First-principles data

Calculations on MgLa2C2 (space group I4/mmm, No. 139) with DFT-PBEsol yield a formation energy per atom of 0.15 eV per atom.

With DFT (r2SCAN), we obtain for ZnMnF6 (space group R-3) a formation energy per atom of -2.66 eV per atom.

Calculations on Sr2Pd4AuBi3 (space group P-4m2, No. 115) with r²SCAN+rVV10 yield a formation energy per atom of -0.59 eV per atom.

With DFT (r2SCAN), we obtain for SrCu4Zn8 (space group I4/mmm, No. 139) a formation energy per atom of -0.14 eV per atom.

Calculations on C11H6As2Fe3O9 (space group Cmc21, No. 36) with r²SCAN+rVV10 yield a formation energy per atom of -0.52 eV per atom.

With DFT (r2SCAN), we obtain for Ti3Ru3OsSb2 (space group R3m, No. 160) a formation energy per atom of -0.64 eV per atom.

With DFT-PBEsol, we obtain for La3Cd2Sn4 (space group C2/m) a formation energy per atom of -0.62 eV per atom.

Calculations on Ca6AlGa3As8 (space group P1, No. 1) with DFT-PBEsol yield a formation energy per atom of -0.88 eV per atom.

Calculations on Ba3Y4Te8 (space group C2/m) with r²SCAN+rVV10 yield a formation energy per atom of -1.72 eV per atom.

Calculations on KNa2CuF6 (space group P21/c, No. 14) with DFT (r2SCAN) yield a formation energy per atom of -2.52 eV per atom.

With DFT (r2SCAN), we obtain for Ba2SrPt7B2 (space group R-3m, No. 166) a formation energy per atom of -0.82 eV per atom.

Calculations on YC (space group Cm, No. 8) with DFT (r2SCAN) yield a formation energy per atom of -0.37 eV per atom.

With DFT (r2SCAN), we obtain for RaBi2O6 (space group P-31m, No. 162) a formation energy per atom of -1.47 eV per atom.

Calculations on LaNb3Ga2B4 (space group C2/m, No. 12) with DFT (r2SCAN) yield a formation energy per atom of -0.71 eV per atom.

Calculations on MnIrB2 (space group Amm2, No. 38) with DFT (r2SCAN) yield a formation energy per atom of -0.26 eV per atom.

With RPA@r²SCAN, we obtain for ZrCo2Sb2 (space group P-3m1, No. 164) a formation energy per atom of -0.25 eV per atom.

With r²SCAN+rVV10, we obtain for TaNb2Te5 (space group P63/mmc, No. 194) a formation energy per atom of -0.47 eV per atom.

With WC, we obtain for MoIr3Pt4 (space group I4/mmm, No. 139) (remark: doubtful: it includes the strain energy of another functional's geometry) a formation energy per atom of -0.05 eV per atom.

With r²SCAN+rVV10, we obtain for ZnTaWN3 (space group P3m1, No. 156) a formation energy per atom of -0.70 eV per atom.

Calculations on Ni3Cu3Ga2 (space group Pmmm, No. 47) with PET-OMat-S (machine-learned potential) yield a formation energy per atom of -0.23 eV per atom.

Calculations on AlInGaBSbAs3 (space group Pm, No. 6) with DFT-PBEsol yield a formation energy per atom of -0.05 eV per atom.

With DFT (r2SCAN), we obtain for half-Heusler TiPtSn a formation energy per atom of -0.94 eV per atom.

With mBEEF, we obtain for Nb2MoSi6 (space group C222) (remark: doubtful: it includes the strain energy of another functional's geometry) a formation energy per atom of -0.42 eV per atom.

Calculations on Cu2CoTeO6 (space group I212121, No. 24) with r²SCAN+U+rVV10 yield a formation energy per atom of -1.08 eV per atom.